DFT results

Within r²SCAN+rVV10, CsCaPmCl6 [P-31c] is found to have an average electron effective mass of 10.00 m₀.

Within DFT-r2SCAN, Ti4VIn3 [P4/mmm] is found to have a Fermi-level DOS projected onto Ti 3d orbitals (per eV per Ti atom) of 0.96, a Fermi-level DOS projected onto V 3d orbitals (per eV per V atom) of 0.67, a Fermi-level DOS projected onto In 5s orbitals (per eV per In atom) of 0.009 and a Fermi-level DOS projected onto In 5p orbitals (per eV per In atom) of 0.14.

A 2D form of YInSe3 [P3m1] (1 layer) was studied in mTASK (remark: doubtful), where its surface ionization potential equals 7.43 eV.

Within DFT-r2SCAN, TiVCo [Amm2] is found to have a Bader volume averaged over Ti sites of 10.8 Å³, a Bader volume averaged over V sites of 13.4 Å³ and a Bader volume averaged over Co sites of 15.5 Å³.

Within HSE06 with spin–orbit coupling, conduction electrons in CdGa4Sb4S [R3m] is found to have a maximum power factor per unit relaxation time (PF/τ) at 900 K of 42 ×10¹⁰ W/(m K² s).

Ni6O7 [P-1] was studied in Boltzmann equation in r²SCAN+U, where its off-diagonal share of the phonon thermal conductivity at room temperature in an r2SCAN+U BTE calculation equals 6.54 % and its mean fractional linewidth ⟨Γ/ω⟩ at room temperature from the r2SCAN+U phonon Boltzmann equation equals 1.64 %.

Within DFT-r2SCAN, the (010) Gd2Co2Zn surface [Immm] is found to have a surface energy of 1.20 J m⁻².

Substitutional iodine on the tellurium site (ITe) in ZnTe (zinc telluride) (in the growth that favours it most) was studied in r²SCAN+rVV10 with HSE06 band edges (remark: further charges may be stable), where its formation energy in the +1 charge state with the Fermi level at the valence band maximum equals -0.42 eV and its formation energy in the -1 charge state with the Fermi level at the valence band maximum equals 4.08 eV.

Nb6PdSn [Cmmm] was studied in DFT-r2SCAN, where its incompressibility equals 179 GPa.

RaZnAsF [P4/nmm] was studied in DFT-r2SCAN, where its n-type DOS effective mass equals 0.45 m₀, its effective density of states in the conduction band at room temperature equals 7.5e+18 cm⁻³, its energy separation to the next conduction band equals 1.32 eV, its mh equals 0.48 m₀, its mh* (DOS) equals 2.9 m₀ and its effective DOS Nv (T = 300 K) equals 1.2e+20 cm⁻³.

PoO2 [Fm-3m] (+1% biaxial strain in the (001) plane) was studied in PET-MAD-S 1.6+D3(BJ) (machine-learned potential), where its frequency of the lowest Γ-point optical mode (negative values denote imaginary frequencies) equals -84.81 cm⁻¹.

NbNiGe2 [P4/nmm] was studied in DFT-r2SCAN, where its Bader volume averaged over Nb sites equals 14.4 Å³, its Bader volume averaged over Ni sites equals 11.8 Å³ and its Bader volume averaged over Ge sites equals 16.6 Å³.

Within DFT-r2SCAN, Sc2IrGe3 [Cm] is found to have an imaginary part of the dielectric constant due to interband transitions at 0.5 eV of 61, an imaginary part of the dielectric constant due to interband transitions at 0.75 eV of 47, an imaginary part of the dielectric constant due to interband transitions at 1 eV of 41, an imaginary part of the dielectric constant due to interband transitions at 1.25 eV of 37, an imaginary part of the dielectric constant due to interband transitions at 1.5 eV of 26 and an imaginary part of the dielectric constant due to interband transitions at 2 eV of 24.

Conduction electrons in Se (elemental selenium) [C2221] was studied in HSE06 with spin–orbit coupling, where its thermopower S with 1e+18 carriers/cm³ at 900 K equals -762 μV/K, its thermopower S with 1e+19 carriers/cm³ at 900 K equals -564 μV/K, its thermopower S with 1e+20 carriers/cm³ at 900 K equals -369 μV/K and its thermopower S with 1e+21 carriers/cm³ at 900 K equals -187 μV/K.

MoRh2Cu [I4/mmm] was studied in DFT-r2SCAN, where its electric field gradient Vzz at Cu equals -2.49 ×10²¹ V/m², its ηQ(Cu) equals 0.00, its magnitude of the Cu quadrupole coupling constant equals 13.2 MHz and its frequency of the uppermost Cu NQR line equals 6.62 MHz.

C6H18O8P2Zn [C2/c] was studied in r²SCAN+rVV10, where its average electron effective mass equals 1.30 m₀.

Within DFT-r2SCAN, the (001) SmNi3Zn9 surface [C2/m] (no spin) is found to have a surface energy of 1.30 J m⁻².

h-tungstia [P6/mmm] (+1.12% shear strain between [1-100] and [0001]) was studied in DD-PBE0, where its theoretical smallest direct gap equals 2.285 eV. Measurements on unstrained WO3 (P21/c) find a smallest direct gap of 3.5 eV (direct optical gap, photoelectrochemical).

Cs3CrF6 [C2/m] was studied in r²SCAN+U, where its E_VBM − E_VBM(opposite spin) equals 2.23 eV and its onset of opposite-spin states above the bottom of the conduction band equals 0.75 eV.

Within DFT-r2SCAN, the TiNiGa/Si(001) interface is found to have an interfacial energy of 0.79 J m⁻².

Within r²SCAN+U, scaled to measurement, K2Ca(HF2)4 [P4/nnc] is found to have a r2SCAN+U-derived photon energy of Mn(II) emission of 2.16 eV.

Within DFT-r2SCAN, Ru3Rh2Pt [C2/m] is found to have a bare plasma frequency ωpl of 6.86 eV, an RMS Fermi velocity of 4.86 ×10⁵ m/s, a ρ0 × λ of 5.54 ×10⁻¹⁶ Ω m², a minimum plasma frequency of 6.32 eV, a largest principal plasma frequency of 7.12 eV and a ρ0λ along the best axis of 5.04 ×10⁻¹⁶ Ω m².

ScPtIn [Pnma] was studied in DFT-r2SCAN, where its imaginary part of the dielectric constant due to interband transitions at 3 eV equals 11 and its imaginary part of the dielectric constant due to interband transitions at 5 eV equals 8.8.

Ta3Mn3Ir3Al2Tl [Imm2] was studied in TM (remark: doubtful: the gap is so narrow that the bands may be inverted), where its reciprocal of the direction-averaged inverse hole effective mass equals 0.385 m₀.

Within isotropic Eliashberg theory in r²SCAN, MgTi4N5 [I4/m] (spin-orbit: if heavy) is found to have a r2SCAN superconducting transition temperature from isotropic Eliashberg theory including any spin-orbit correction of 2.1 K.

ReO3F (rhenium trioxyfluoride) [P2/c] (at 300 K) was studied in r²SCAN+rVV10, where its frequency ω at which the normalized cumulative κL of 100 nm grains reaches 50% equals 42 cm⁻¹ and its frequency ω at which the normalized cumulative κL of 100 nm grains reaches 90% equals 654 cm⁻¹.

RuIr5Ga4 [P4/mmm] was studied in DFT-r2SCAN, where its Bader volume averaged over Ru sites equals 13.3 Å³, its Bader volume averaged over Ir sites equals 17.3 Å³ and its Bader volume averaged over Ga sites equals 9.9 Å³.

Ta4Rh5Sb5 [I-4] was studied in DFT-r2SCAN, where its ΔE_hull equals 0.0 meV/atom, its cohesive energy equals 5.70 eV/atom, its mass density equals 10.61 g/cm3 and its ΔHf (incl. SOC) equals -0.570 eV/atom.

Y2AuSe [Cmcm] was studied in DFT-r2SCAN, where its volume-normalized absorption cross section of a small nanosphere in water (400–700 nm) equals 31 μm²/μm³ and its volume-normalized absorption cross section of a small nanosphere in water (700–1350 nm) equals 8.7 μm²/μm³.

Within DFT-r2SCAN, AgVO3 (silver vanadium trioxide) [P21/m] is found to have an electric field gradient Vzz at Ag of -8.88 ×10²¹ V/m², a ηQ(Ag) of 0.25, an electric field gradient Vzz at V of 1.38 ×10²¹ V/m², a ηQ(V) of 0.78, a magnitude of the V quadrupole coupling constant of 1.73 MHz and a frequency of the uppermost V NQR line of 0.348 MHz.

NaBiSi2O6 [C2/c] was studied in DFT-r2SCAN, where its me* (25° from [001]) equals 0.64 m₀, its effective electron mass in the b direction equals 1.1 m₀ and its electron effective mass me* at 9° to [101] equals 2.3 m₀.

Within DFT-r2SCAN, MnNiP6 [C2/m] is found to have a bare plasma frequency ωpl of 1.75 eV, an RMS Fermi velocity of 3.05 ×10⁵ m/s, a ρ0 × λ of 55.1 ×10⁻¹⁶ Ω m², a minimum plasma frequency of 1.54 eV, a largest principal plasma frequency of 1.92 eV and a ρ0λ along the best axis of 48.3 ×10⁻¹⁶ Ω m².